r²SCAN run on intermetallic MgIn4Ga (space group Pmmm, no. 47) finished: mean Bader basin volume (Mg) = 8.1 Å³, mean Bader basin volume (In) = 28.8 Å³, mean Bader basin volume (Ga) = 20.4 Å³